DFT results

DFT (r2SCAN) predicts that tetragonal Nb$_5$Ga$_3$ (space group I4/mcm) has an isochoric heat capacity (50 K) of 44.0 J/(mol K), an isochoric heat capacity (100 K) of 119.2 J/(mol K), an isochoric heat capacity (200 K) of 172.8 J/(mol K), an isochoric heat capacity (298 K) of 186.4 J/(mol K), an isochoric heat capacity (600 K) of 196.0 J/(mol K) and an isochoric heat capacity (1000 K) of 198.4 J/(mol K).
r²SCAN, harmonic predicts that orthorhombic IrGe (space group Pnma) has a vibrational entropy at 298 K by r2SCAN of 71.8 J/(mol K), a highest phonon at Γ without the LO shift by r2SCAN of 263 cm⁻¹, a most imaginary phonon (negative, or 0 if there is none) by r2SCAN of 0 cm⁻¹, a lowest optical phonon at Γ (negative if imaginary) by r2SCAN of 68 cm⁻¹, a mean phonon frequency by r2SCAN of 155 cm⁻¹ and a zero-point energy by r2SCAN of 28.8 meV per atom.
DFT (r2SCAN) gives Sc6Ga2Al (space group P-62m) an energy above hull of 46 meV/atom, a cohesive energy of 4.16 eV/atom, a states at Fermi level of 0.51 per eV per atom, an unenhanced Sommerfeld coefficient of 10.89 mJ/(mol K²) and a density of 3.78 g/cm³.
DFT (r2SCAN) gives monoclinic Ba$_8$Ni$_2$Ag (space group C2/m) an energy above hull of 93 meV/atom, a cohesive energy of 2.55 eV/atom, a states at Fermi level of 0.68 per eV per atom, an unenhanced Sommerfeld coefficient of 17.6 mJ/(mol K²) and a density of 4.06 g/cm³.
PBEsol+DMFT predicts that tetragonal SrNiGa$_6$ (space group P4/mmm) has an electronic heat capacity coefficient γ of 5.160 mJ/(mol K²).
DFT (r2SCAN) predicts that monoclinic TiV$_6$Al$_2$ (space group C2/m) has an energy above hull of 79 meV/atom, a cohesive energy of 4.60 eV/atom, a states at Fermi level of 0.53 per eV per atom, an unenhanced Sommerfeld coefficient of 11.34 mJ/(mol K²) and a density of 5.17 g/cm³.
r²SCAN, harmonic, at constant volume predicts that monoclinic LAH (LiAlH$_4$) (space group P2$_1$/c) has a harmonic heat capacity at 298 K by r2SCAN of 64.8 J/(mol K).
DFT (r2SCAN) predicts that TaMnFe2C (space group P4/mmm) has an energy above hull of 326 meV/atom, a cohesive energy of 5.58 eV/atom, a states at Fermi level of 0.40 per eV per atom, an unenhanced Sommerfeld coefficient of 4.75 mJ/(mol K²), a density of 10.67 g/cm³ and a formation energy with spin-orbit coupling of 0.049 eV/atom.
PBEsol+DMFT gives tetragonal Hf$_2$Rh (space group I4/mcm) an electronic heat capacity coefficient γ of 8.682 mJ/(mol K²). As measured, Hf2Rh (Fd-3m) has a Sommerfeld coefficient of 8.37 mJ/(mol K²) (annealed 2 h at 1300 C, low-temperature specific heat).
PBEsol+DMFT predicts that monoclinic HfTa$_2$TiO$_8$ (space group P2/m) (under 5 GPa pressure) has an electronic heat capacity coefficient γ of 46.54 mJ/(mol K²).
PBEsol+DMFT gives tetragonal Sc$_3$Ni$_2$Zn (space group P4/mmm) an electronic heat capacity coefficient γ of 11.268 mJ/(mol K²).
r²SCAN+rVV10 gives amorphous 78.9SiO$_2$–8.1Al$_2$O$_3$–13SrO (mol%) (remark: a learned potential made the glass) a vibrational entropy at 300 K of 1.85 k_B per atom and a zero-point energy of 97.9 meV/atom.
r²SCAN+U gives monoclinic Mg$_2$CoTa$_2$O$_8$ (space group C2/c) a vibrational entropy (50 K) of 13 J/(mol K), a vibrational entropy (100 K) of 52 J/(mol K), a vibrational entropy (200 K) of 147 J/(mol K), a vibrational entropy (298 K) of 233 J/(mol K), a vibrational entropy (600 K) of 424 J/(mol K) and a vibrational entropy (1000 K) of 581 J/(mol K).
PBEsol+DMFT predicts that orthorhombic CrMoAs$_2$ (space group Pmc2$_1$) (under 8 GPa pressure) has an electronic heat capacity coefficient γ of 11.996 mJ/(mol K²).
DFT (r2SCAN) gives rhombohedral rubidium hexafluoroantimonate (RbSbF$_6$) (space group R$\bar{3}$) an isochoric heat capacity (50 K) of 59.2 J/(mol K), an isochoric heat capacity (100 K) of 99.2 J/(mol K), an isochoric heat capacity (200 K) of 143.2 J/(mol K), an isochoric heat capacity (298 K) of 165.6 J/(mol K), an isochoric heat capacity (600 K) of 188.8 J/(mol K) and an isochoric heat capacity (1000 K) of 195.2 J/(mol K).
DFT (r2SCAN) gives monoclinic Mg$_{17}$Zn$_{11}$Al (space group Cm) an energy above hull of 31 meV/atom, a cohesive energy of 1.75 eV/atom, a states at Fermi level of 0.37 per eV per atom, an unenhanced Sommerfeld coefficient of 24.9 mJ/(mol K²) and a density of 3.63 g/cm³.
DFT (r2SCAN) gives K2AlF6 (space group P-3m1) an energy above hull of 62 meV/atom, a cohesive energy of 4.26 eV/atom, a states at Fermi level of 0.87 per eV per atom, an unenhanced Sommerfeld coefficient of 18.54 mJ/(mol K²) and a density of 2.95 g/cm³.
DFT (r2SCAN) gives Ti5In6 (space group Immm) an energy above hull of 78 meV/atom, a cohesive energy of 3.62 eV/atom, a states at Fermi level of 0.49 per eV per atom, an unenhanced Sommerfeld coefficient of 12.8 mJ/(mol K²) and a density of 6.98 g/cm³.
DFT (r2SCAN) predicts that rhombohedral Zr$_3$Al$_4$C$_6$ (space group R$\bar{3}$m) has a vibrational entropy (50 K) of 4 J/(mol K), a vibrational entropy (100 K) of 31 J/(mol K), a vibrational entropy (200 K) of 110 J/(mol K), a vibrational entropy (298 K) of 190 J/(mol K), a vibrational entropy (600 K) of 376 J/(mol K) and a vibrational entropy (1000 K) of 532 J/(mol K).
PBEsol+DMFT predicts that tetragonal Mo$_5$NbRh$_2$ (space group P$\bar{4}$m2) (with the lattice vectors of Ta$_5$NbRh$_2$) has an electronic heat capacity coefficient γ of 29.704 mJ/(mol K²).
r²SCAN+rVV10, quasi-harmonic to first order, at constant pressure, with the electrons' part, if any gives monoclinic SnSe$_3$ (space group P2$_1$/m) a heat capacity at constant pressure at 300 K by r2SCAN of 99.2 J/(mol K).
PBEsol+DMFT gives rhombohedral Hf$_3$NbO (space group R$\bar{3}$m) an electronic heat capacity coefficient γ of 6.480 mJ/(mol K²).
DFT (r2SCAN) gives Pd13Cu3 (space group Amm2) an energy above hull of 12 meV/atom, a cohesive energy of 4.10 eV/atom, a states at Fermi level of 1.27 per eV per atom, an unenhanced Sommerfeld coefficient of 47.8 mJ/(mol K²) and a density of 11.37 g/cm³.
DFT (r2SCAN) predicts that tetragonal Ca$_3$YIn$_4$ (space group P4/mmm) has an energy above hull of 6 meV/atom, a cohesive energy of 3.08 eV/atom, a states at Fermi level of 0.46 per eV per atom, an unenhanced Sommerfeld coefficient of 8.72 mJ/(mol K²) and a density of 4.99 g/cm³.